DFT results

crystal  symmetry  functional  remark  magnetic moment per atom [Bohr magnetons per atom]
LaY$_{2}$P$_{3}$ (lanthanum yttrium phosphide)  Immm, orthorhombic  r2SCAN+rVV10  -  0.00
MoOBr3  P21/c  r2SCAN+U+rVV10  -  0.00
Y-Mn-Al-Ga compound Y$_{3}$MnAl$_{3}$Ga$_{2}$  P$\bar{6}$2m, hexagonal  DFT (PBEsol)  -  0.30
Cu$_{3}$OF$_{5}$  P2$_{1}$, monoclinic  DFT (r2SCAN)  -  0.22
Ho$_{5}$SiSe$_{5}$  C2/m, monoclinic  DFT (r2SCAN)  4f moments left out  0.00
PtHfTe4  P21/m  vdW-DF3-opt2  -  0.00
W-Co compound WCo$_{3}$  P$\bar{6}$m2, hexagonal  DFT (r2SCAN)  -  0.00
Ba$_{2}$LuHfHO$_{5}$  P4/mmm, tetragonal  HSEsol  -  0.00
Y-Sc-Zr compound Y$_{2}$Sc$_{5}$Zr  Pbam, orthorhombic  DFT (r2SCAN)  -  0.00
Sc-Mg-Zn compound Sc$_{5}$Mg$_{4}$Zn$_{2}$  Pbam, orthorhombic  DFT (r2SCAN)  -  0.08
Cu(HSeO$_{3}$)$_{2}$  P2$_{1}$/c, monoclinic  DFT (r2SCAN)  -  0.00
V-Cr-Ru compound V$_{6}$Cr$_{5}$Ru  Immm, orthorhombic  DFT (r2SCAN)  -  0.21
NaCuF$_{4}$ (sodium copper fluoride)  Cmc2$_{1}$, orthorhombic  DFT (r2SCAN)  -  0.00
ScZrN$_{2}$ (scandium zirconium nitride)  R$\bar{3}$m, rhombohedral  DFT (PBEsol)  -  0.00
Cu$_{2}$O(PO$_{4}$)  Pnnm, orthorhombic  DFT (r2SCAN)  -  0.00
Sc$_{6}$Sn$_{2}$Si (scandium tin silicide)  P$\bar{6}$2m, hexagonal  DFT (r2SCAN)  -  0.65
W$_{2}$VSe$_{6}$ (tungsten vanadium selenide)  C2/m, monoclinic  TASK  -  0.12
Fe-Rh-Pd compound Fe$_{2}$Rh$_{3}$Pd$_{3}$  Pmmm, orthorhombic  DFT (r2SCAN)  -  1.20
AlAs (aluminum arsenide)  Pbam, orthorhombic  DFT (r2SCAN)  -  0.00
CuZnSe2  R3m  DFT (r2SCAN)  -  0.00
Hf-V-Zn compound HfVZn$_{2}$  P3m1, trigonal  DFT (r2SCAN)  -  0.00
Cu$_{3}$RuO$_{4}$ (copper ruthenium oxide)  Cmmm, orthorhombic  DFT (r2SCAN)  -  0.00
Ba-Mg-Ni compound BaMgNi$_{2}$  Pmma, orthorhombic  DFT (r2SCAN)  the magnetic order is undecided  0.07
CuAu-ordered InGaP$_{2}$  -  r2SCAN+rVV10  -  0.00